DFT results

Within r2SCAN meta-GGA, La3Ti20N30 (P2/m) is found to have a unit-cell volume (Z = 1) of 656.1 Å³. NiCuSb2 (nickel copper antimonide) (P-3m1, No. 164) was studied in r2SCAN meta-GGA, where its unit-cell volume (4 atoms) equals 73.08 Å³ and its volume per atom equals 18.27 Å³. Within PET-OMat-S (machine-learned potential), S (P3121, No. 152) is found to have a unit-cell volume of 102.8 Å³ and a number of atoms in the cell of 3. Ba2YInSe5 (barium yttrium indium selenide) (Cmc21, No. 36) was studied in r²SCANh, where its unit-cell volume (36 atoms) equals 1093 Å³. zinc blende BeS (F-43m, No. 216) was studied in DFT (PBEsol), where its unit-cell volume (8 atoms) equals 113.2 Å³. Within DFT (PBE), LiScPdSn intermetallic (F-43m, No. 216) is found to have a unit-cell volume of 278.9 Å³ and a number of formula units Z of 4. antiperovskite Ti3InN was studied in MS-B86bl, where its unit-cell volume (5 atoms) equals 73.73 Å³. YAgSSe (P21, No. 4) was studied in r2SCAN meta-GGA, where its unit-cell volume equals 185.7 Å³ and its number of formula units Z equals 2. Within MACE-MPA-0 (machine-learned potential), RbSrMg4 intermetallic (F-43m, No. 216) is found to have a unit-cell volume of 805.6 Å³ and a number of formula units Z of 4. Within r²SCAN+D4, ScOBr (P213) is found to have a unit-cell volume of 195.2 Å³ and a number of atoms in the cell of 12. MnNi8Pt2Pd intermetallic (Amm2, No. 38) was studied in r2SCAN meta-GGA, where its unit-cell volume equals 290.2 Å³ and its number of formula units Z equals 2. Ac2Sc4O8IBr (I4/mmm, No. 139) was studied in DFT (PBEsol), where its unit-cell volume (32 atoms) equals 544.6 Å³. Be5H2Se4 (I-4) was studied in r2SCAN meta-GGA, where its unit-cell volume equals 317.0 Å³ and its number of atoms in the cell equals 22. Within DFT (PBEsol), Lu3ScIn4 (I4/mmm) is found to have a unit-cell volume (Z = 2) of 372.6 Å³. Ba2MgF6 (barium magnesium fluoride) (I4/mmm, No. 139) was studied in HSE06 hybrid DFT, where its unit-cell volume (Z = 2) equals 270.2 Å³ and its volume per atom equals 15.01 Å³. Within r²SCAN+rVV10, SiAsN3 (P21) is found to have a unit-cell volume of 122.5 Å³, a number of formula units Z of 2 and a volume per atom of 12.25 Å³. Ga2PAs (R-3m, No. 166) was studied in GFN1-xTB (tight binding), where its unit-cell volume (hexagonal axes) equals 228.0 Å³ and its number of formula units Z equals 3. TiWO5 (titanium tungsten oxide) (Amm2, No. 38) was studied in DFT (PBE), where its unit-cell volume equals 186.1 Å³, its number of atoms in the cell equals 14 and its volume per atom equals 13.29 Å³. Within r2SCAN meta-GGA, SrFeO4 (I41/a) is found to have a unit-cell volume (24 atoms) of 329.5 Å³. Within DFT (PBE), LuNi4Sn intermetallic (F-43m, No. 216) is found to have a unit-cell volume (Z = 4) of 344.4 Å³. Within r2SCAN meta-GGA, Cs2KRbTe2 (cesium potassium rubidium telluride) (P-4m2, No. 115) is found to have a unit-cell volume of 330.0 Å³, a number of formula units Z of 1 and a volume per atom of 55.00 Å³. Within HSE06+D3, Zr2S3OI4 (P1, No. 1) is found to have a unit-cell volume of 306.4 Å³, a number of formula units Z of 1 and a volume per atom of 30.64 Å³. TaHfRu6 (P4/mmm) was studied in r²SCAN+SOC, where its unit-cell volume equals 118.4 Å³ and its number of atoms in the cell equals 8. SnTe2S6 (P-31m, No. 162) was studied in DFT (PBE), where its unit-cell volume (Z = 1) equals 258.2 Å³ and its volume per atom equals 28.69 Å³. La2CdZnSbPO2 (I212121, No. 24) was studied in DFT (PBEsol), where its unit-cell volume equals 640.5 Å³ and its number of atoms in the cell equals 32. Y2ScAlN4 (yttrium scandium aluminum nitride) (P2/m, No. 10) was studied in DFT-LDA, where its unit-cell volume equals 94.25 Å³, its number of formula units Z equals 1 and its volume per atom equals 11.78 Å³. ZnAl2C2 (zinc aluminum carbide) (R-3m, No. 166) was studied in r2SCAN meta-GGA, where its unit-cell volume (hexagonal axes, Z = 3) equals 193.2 Å³. Within AM05, zinc blende InAs is found to have a unit-cell volume of 227.0 Å³, a number of formula units Z of 4 and a volume per atom of 28.37 Å³. Pb2CGe (P-4m2) was studied in r2SCAN meta-GGA, where its unit-cell volume equals 100.0 Å³ and its number of formula units Z equals 1. Within r²SCAN-L, SnS (tin sulfide) (P4/nmm, No. 129) (remark: doubtful: it relaxed to a cell whose proportions differ from the given one's by over 8%) is found to have a unit-cell volume (4 atoms) of 105.8 Å³. Within r²SCAN+SOC, ScAuAg intermetallic (I4mm, No. 107) is found to have a unit-cell volume (6 atoms) of 109.9 Å³. Within r2SCAN meta-GGA, KNa2Zr5Ni4Cu2Sn6 (P3m1) is found to have a unit-cell volume of 470.6 Å³ and a number of formula units Z of 1.